{"compound": "Rb3PdH5", "space_group": "P4/mbm", "system": "H vacancy, site 2b at 0 0 0.5", "method": "r²SCAN with HSE06 band edges", "remark": "further charges may be stable", "zero-phonon energy for hole capture at a centre of charge 0 [eV]": 2.56, "lattice relaxation energy for hole capture by the 0 charge state [eV]": 0.60, "mean phonon energy ħω for hole capture at q = 0 [meV]": 54, "HR factor S, lower limit (h⁺ capture, charge state 0)": 11.1, "classical hole capture barrier (q = 0) [eV]": 1.60, "emission peak energy for radiative hole capture in charge state 0 [eV]": 1.96}
{"compound": "ordered Cd0.25Zn0.75Te(2 1 0) slab", "space_group": "P-43m", "system": "half a layer of CdZn termination above Te", "method": "r²SCAN+rVV10", "height of occupied surface states above the valence-band maximum (VBM) [eV]": 0.49, "average surface stress (fxx + fyy)/2 (positive in tension) [N/m]": 0.2}
{"compound": "ScNaRb2Cl6", "space_group": "Fm-3m", "method": "r²SCAN+rVV10", "ΔHf [eV per atom]": -2.4}
{"compound": "SiTeS(1 0 -1) slab", "space_group": "Cc", "method": "r²SCAN+rVV10", "γ_surf [J m-2]": 0.5}
{"compound": "Pb4CdSe5", "space_group": "I4/mmm", "system": "under biaxial strain of -1% in the (110) plane", "method": "MACE-MPA-0 (machine-learned potential)", "volume [Å³ per atom]": 29}
{"compound": "CuCs2I2Cl4", "space_group": "I4/mmm", "method": "r²SCAN+rVV10 shifted to the HSE06 gap", "refractive index at 589 nm (E ⊥ c)": 2.12, "index of refraction for c-polarized light (589 nm)": 2.60}
{"compound": "SrLa2Pd2", "space_group": "P4/mbm", "method": "DFT-r2SCAN", "shear modulus of elasticity [GPa]": 7.4, "Young's modulus (Y) [GPa]": 21.1, "Poisson ratio": 0.43, "density [g cm⁻³]": 6.77, "modulus of hydrostatic compression [GPa]": 49.6, "universal elastic anisotropy index": 7.2}
{"compound": "Mo2Ba2CO5", "space_group": "P4/mmm", "method": "DFT-PBEsol", "lowest zone-centre optic mode frequency (negative when imaginary) [cm⁻¹]": 95.15}